First-principles data

BaSbBiO6 in P312 by r²SCAN+D3(BJ)-ATM => conventional cell volume (9 atoms) 148.5 Å³
TiSi9C10 in P-4m2 by r²SCAN+rVV10 => conventional cell volume 211.4 Å³, number of atoms in the cell 20
Al4P6S18 in C2 by r²SCAN+rVV10 => conventional cell volume 1144 Å³, number of formula units Z 2
InPt2Sm5 in I4/mcm by DFT-r2SCAN => conventional cell volume 874.6 Å³, number of atoms in the cell 32
AuCu3-type Tl3Y in Pm-3m by DFT-PBE => conventional cell volume 109.2 Å³, number of atoms in the cell 4
AlRbBr3Cl3 in P1 by MACE-MPA-0 (machine-learned potential) => conventional cell volume 318.8 Å³, number of formula units Z 1, volume per atom 39.84 Å³
Bi2TiHf3P2 in P3m1 by DFT-r2SCAN => conventional cell volume 165.2 Å³, number of atoms in the cell 8
Tl2HgSnSe4 in I-42m by r²SCAN+rVV10 => conventional cell volume (16 atoms) 446.7 Å³
Au2Ni4Si7 in C2/m by DFT-r2SCAN => conventional cell volume (26 atoms) 358.0 Å³, volume per atom 13.77 Å³
orthorhombic BeSiN2 by DFT-PBE => conventional cell volume (Z = 4) 135.7 Å³
ZnCo4Si3 in R3 by SevenNet-l3i5 (machine-learned potential) => conventional cell volume (hexagonal axes) 269.9 Å³, number of formula units Z 3
InZnY2 in P4/mmm by MS0 => conventional cell volume 97.67 Å³, number of formula units Z 1
CuNb in P-6m2 by DFT-PBEsol => conventional cell volume 29.69 Å³, number of formula units Z 1
Al2AsSb in R3m by MACE-MPA-0 (machine-learned potential) => conventional cell volume (hexagonal axes, 12 atoms) 316.2 Å³
CaMn3Br8 in R-3m by r²SCAN+U+rVV10 => conventional cell volume (hexagonal axes) 1016 Å³, number of atoms in the cell 36
AlSc3N4 in Pm-3m by DFT-PBE => conventional cell volume 87.26 Å³, number of formula units Z 1, volume per atom 10.91 Å³
SnCa2GeP4 in I-4 by DFT-r2SCAN => conventional cell volume 399.1 Å³, number of atoms in the cell 16, volume per atom 24.94 Å³
Ga2In2Sb3As in R3m by PET-OMat-S (machine-learned potential) => conventional cell volume (hexagonal axes) 756.6 Å³, number of formula units Z 3, volume per atom 31.52 Å³
ScMg3Ag in Pnma by DFT-r2SCAN => conventional cell volume (Z = 4) 427.8 Å³
Bi8Pd3Ca4 in P-4m2 by r²SCAN+rVV10 => conventional cell volume 406.6 Å³, number of formula units Z 1, volume per atom 27.11 Å³
In3Al2P4Bi in R3m by r²SCAN+rVV10 => conventional cell volume (hexagonal axes, 30 atoms) 766.2 Å³
HfPd2 in I4/mmm by DFT-r2SCAN => conventional cell volume (Z = 2) 100.7 Å³
V2Si4O11 in P-1 by r²SCAN+U => conventional cell volume (34 atoms) 392.0 Å³
Co3FeB4 in Cm by DFT-r2SCAN (remark: doubtful) => conventional cell volume 123.2 Å³, number of formula units Z 2